DFT results

formula; symmetry; case; functional; remark; formation energy with Fermi level in mid gap [eV]
CaFe2O4-type La2BaO4; -; Cl_O center, 4c site (0.07, 0.25, 0.58), most favorable growth conditions for this defect; r2SCAN with HSE06 band edges; further charges may be stable; 0.28
h-boron nitride; -; Zn_i center, Δμ at the growth limit of lowest defect ΔHf; r2SCAN+rVV10 with HSE06 band edges; -; 4.63
RuP3; P-1; V_P center, Wyckoff 2i, x = 0.16, y = 0.78, z = 0.34, growth conditions giving the defect its lowest formation energy; r2SCAN with HSE06 band edges; further charges may be stable; 3.19
inverse spinel zinc orthostannate; Imma; F_O center, 8h site at (0, 0.02, 0.23), under the most favorable growth conditions for the defect; r2SCAN with HSE06 band edges; -; -0.81
AgCaSb; Pnma; Te_Sb center, Δμ at the growth limit of lowest defect ΔHf; r2SCAN with HSE06 band edges; further charges may be stable; 1.37
rhombohedral perovskite lanthanum aluminate; -; Cr_Al center, Δμ at the growth limit of lowest defect ΔHf; r2SCAN with HSE06 band edges; -; 0.15
potassium calcium fluoride (KCaF3); Pnma; S_F center, Wyckoff position 8d at (0.21, 0.54, 0.71), chemical potential limit that minimizes the defect formation energy; r2SCAN with HSE06 band edges; further charges may be stable; 2.59
luzonite-type In0.25Ga0.75P; P-43m; Ni_Ga center, Δμ at the growth limit of lowest defect ΔHf; r2SCAN with HSE06 band edges; -; 1.33
magnesium orthotellurate (Mg3TeO6); R-3; F_O center, Wyckoff position 18f (0.03, 0.2, 0.4), at the chemical potential limit most favorable to the defect; r2SCAN with HSE06 band edges; further charges may be stable; 0.61
SrRa2Se3; P-3m1; Sr_Ra center, Δμ at the growth limit of lowest defect ΔHf; r2SCAN+rVV10 with HSE06 band edges; -; 0.14
AlCd2AgTe4; I-42m; Al_Cd center, Δμ at the growth limit of lowest defect ΔHf; r2SCAN+rVV10 with HSE06 band edges; -; 0.44
Sn2InBi3Se8; C2/m; Li_Sn center, Δμ at the growth limit of lowest defect ΔHf; r2SCAN+rVV10 with HSE06 band edges; -; 0.96
Ag2Al2SeS3; C2; Al vacancy, in the growth that favours it most; r2SCAN with HSE06 band edges; -; 2.70
HgCd3Se4; P-43m; interstitial Se, in the growth that favours it most; r2SCAN+rVV10 with HSE06 band edges; -; 1.51
Ca3SbBO3; P63/mmc; H_i center, Δμ at the growth limit of lowest defect ΔHf; r2SCAN with HSE06 band edges; -; 1.47
rock-salt lithium hydride; -; Zn_Li center, Δμ at the growth limit of lowest defect ΔHf; r2SCAN with HSE06 band edges; further charges may be stable; 1.00